Antisite O on the Se sublattice (O_Se) in tetragonal CuOSeY (P4/nmm, #129) was studied in r2SCAN with HSE06 band edges (remark: further charges may be stable), where its zero phonon line (hole capture at charge -2) equals 1.42 eV, its relaxation energy (hole capture at charge -2) equals 0.49 eV, its mean phonon energy (hole capture at charge -2) equals 22 meV, its lower bound on the Huang Rhys factor (hole capture at charge -2) equals 22.4, its classical barrier to nonradiative capture (hole capture at charge -2) equals 0.45 eV and its emission peak if radiative (hole capture at charge -2) equals 0.93 eV.
N on S's site in TbHo3S6 (P21/m) (site 2e at 0.4 0.25 0.56) was studied in r2SCAN with HSE06 band edges (remark: further charges may be stable), where its zero phonon line (electron capture at charge 0) equals 1.60 eV, its relaxation energy (electron capture at charge 0) equals 0.68 eV, its mean phonon energy (electron capture at charge 0) equals 28 meV, its lower bound on the Huang Rhys factor (electron capture at charge 0) equals 24.4, its classical barrier to nonradiative capture (electron capture at charge 0) equals 0.31 eV and its emission peak if radiative (electron capture at charge 0) equals 0.92 eV.
Ce on Hg's site in MgHg3S4 (P-43m) was studied in r2SCAN+rVV10 with HSE06 band edges (remark: further charges may be stable), where its zero phonon line (electron capture at charge +2) equals 1.10 eV, its relaxation energy (electron capture at charge +2) equals 0.27 eV, its mean phonon energy (electron capture at charge +2) equals 37 meV, its lower bound on the Huang Rhys factor (electron capture at charge +2) equals 7.3, its classical barrier to nonradiative capture (electron capture at charge +2) equals 0.63 eV and its emission peak if radiative (electron capture at charge +2) equals 0.83 eV.
Within r2SCAN with HSE06 band edges, an Ag vacancy (V_Ag) in tetragonal Ag₂F₆Se (P4₂/mnm, #136) (remark: further charges may be stable; By its imaginary polar vibration the perfect crystal would distort at 0 K, and these numbers are for the undistorted form; Its formation energy is below zero at every Fermi level, so either the crystal takes up this defect in bulk, or a competing phase that would limit it isn't listed) is found to have a zero phonon line (electron capture at charge 0) of 2.04 eV, a classical barrier to nonradiative capture (electron capture at charge 0) of 0.21 eV, an emission peak if radiative (electron capture at charge 0) of 0.95 eV and an emission width at 300 K (electron capture at charge 0) of 0.64 eV.
Dy on the Ba site (Dy_Ba) in orthorhombic BaClNO₃ (Pnma, #62) was studied in r2SCAN with HSE06 band edges (remark: further charges may be stable), where its zero phonon line (hole capture at charge -1) equals 3.50 eV, its relaxation energy (hole capture at charge -1) equals 2.15 eV, its emission peak if radiative (hole capture at charge -1) equals 1.36 eV and its emission width at 300 K (hole capture at charge -1) equals 0.85 eV.
Within r2SCAN+rVV10 with HSE06 band edges, Cl on the O site (Cl_O) in orthorhombic C₆H₇BrO₃ (P2₁2₁2₁, #19) (on the 4a site, fractional coordinates 0.18, 0.53, 0.74) is found to have a zero phonon line (electron capture at charge 0) of 3.01 eV and a relaxation energy (electron capture at charge 0) of 2.20 eV.
Within r2SCAN with HSE06 band edges, a La vacancy (V_La) in monoclinic Ba₂LaO₆Ta (P2₁/c, #14) (remark: further charges may be stable) is found to have a zero phonon line (electron capture at charge +2) of 3.73 eV.
Interstitial F in SrZrF6 (Cmme) was studied in r2SCAN with HSE06 band edges, where its zero phonon line (electron capture at charge 0) equals 5.78 eV, its relaxation energy (electron capture at charge 0) equals 2.16 eV, its mean phonon energy (electron capture at charge 0) equals 42 meV, its lower bound on the Huang Rhys factor (electron capture at charge 0) equals 52.1, its classical barrier to nonradiative capture (electron capture at charge 0) equals 1.51 eV and its emission peak if radiative (electron capture at charge 0) equals 3.61 eV.
A Cd vacancy (V_Cd) in rhombohedral AsCdInS (R3m, #160) was studied in r2SCAN+rVV10 with HSE06 band edges (remark: further charges may be stable), where its zero phonon line (electron capture at charge -1) equals 0.38 eV, its relaxation energy (electron capture at charge -1) equals 0.66 eV, its mean phonon energy (electron capture at charge -1) equals 15 meV, its lower bound on the Huang Rhys factor (electron capture at charge -1) equals 43.1 and its classical barrier to nonradiative capture (electron capture at charge -1) equals 0.03 eV.
Within r2SCAN with HSE06 band edges, Ni on the Ga site (Ni_Ga) in orthorhombic AlGa₂N₃ (Imm2, #44) is found to have a zero phonon line (hole capture at charge -1) of 2.31 eV, a relaxation energy (hole capture at charge -1) of 0.43 eV, a mean phonon energy (hole capture at charge -1) of 72 meV, a lower bound on the Huang Rhys factor (hole capture at charge -1) of 6.0, a classical barrier to nonradiative capture (hole capture at charge -1) of 2.04 eV and an emission peak if radiative (hole capture at charge -1) of 1.88 eV.
A Rb vacancy (V_Rb) in orthorhombic Cs₂InP₂Rb (Ibam, #72) was studied in r2SCAN+rVV10 with HSE06 band edges, where its zero phonon line (electron capture at charge 0) equals 1.05 eV, its relaxation energy (electron capture at charge 0) equals 0.26 eV, its mean phonon energy (electron capture at charge 0) equals 14 meV, its lower bound on the Huang Rhys factor (electron capture at charge 0) equals 17.9, its classical barrier to nonradiative capture (electron capture at charge 0) equals 0.62 eV and its emission peak if radiative (electron capture at charge 0) equals 0.79 eV.
Within r2SCAN+rVV10 with HSE06 band edges, N on the Te site (N_Te) in cubic ordered Mg₀.₇₅Zn₀.₂₅Te (P4̄3m, #215) (remark: further charges may be stable) is found to have a zero phonon line (electron capture at charge 0) of 2.42 eV.
Antisite In on the Nb sublattice (In_Nb) in wolframite InNbO₄ was studied in HSE, where its zero phonon line (electron capture at charge -1) equals 3.47 eV, its relaxation energy (electron capture at charge -1) equals 1.21 eV, its mean phonon energy (electron capture at charge -1) equals 49 meV, its lower bound on the Huang Rhys factor (electron capture at charge -1) equals 24.9, its classical barrier to nonradiative capture (electron capture at charge -1) equals 1.06 eV and its emission peak if radiative (electron capture at charge -1) equals 2.27 eV.
Within r2SCAN with HSE06 band edges, N on O's site in MgO (Fm-3m) is found to have a zero phonon line (electron capture at charge 0) of 3.91 eV, a mean phonon energy (electron capture at charge 0) of 72 meV and an emission peak if radiative (electron capture at charge 0) of 2.76 eV.
Within r2SCAN with HSE06 band edges, a Sb vacancy (V_Sb) in cubic Au₃Sb₄Y₃ (I4̄3d, #220) (remark: further charges may be stable) is found to have a zero phonon line (hole capture at charge 0) of 0.63 eV, a relaxation energy (hole capture at charge 0) of 0.07 eV, an emission peak if radiative (hole capture at charge 0) of 0.57 eV and an emission width at 300 K (hole capture at charge 0) of 0.14 eV.
W on Ta's site in Ag7TaS6 (Pc) was studied in r2SCAN with HSE06 band edges (remark: further charges may be stable), where its zero phonon line (hole capture at charge 0) equals 1.24 eV, its relaxation energy (hole capture at charge 0) equals 0.20 eV, its mean phonon energy (hole capture at charge 0) equals 32 meV, its lower bound on the Huang Rhys factor (hole capture at charge 0) equals 6.4, its classical barrier to nonradiative capture (hole capture at charge 0) equals 1.31 eV and its emission peak if radiative (hole capture at charge 0) equals 1.04 eV.